{"formula": "AgBr3ClGa", "sg": "#1", "xc": "HSE", "atomic volume [Å3/atom]": 35}
{"formula": "cubic perovskite YAlO3", "sg": "Pm-3m", "xc": "HSE", "heat of formation [eV atom⁻¹]": -3.3, "expt.": "YAlO3 (perovskite, Pnma): formation enthalpy -1813.4 kJ/mol (298 K)"}
{"formula": "Cs2F6Pt", "sg": "#164", "xc": "r²SCAN", "calculated Eg^dir [eV]": 3.29, "calculated band gap in the presence of spin-orbit coupling [eV]": 3.03}
{"formula": "Ca2LiRh3", "sg": "#166", "xc": "r²SCAN", "bare Drude plasma energy [eV]": 4.48, "minimum Drude plasma frequency over polarization directions [eV]": 1.72, "lowest plasmon excitation energy [eV]": 9.01, "plasmonic quality factor −ε1/ε2 at 633 nm": 0.01, "solar absorptance of an opaque sample [%]": 39}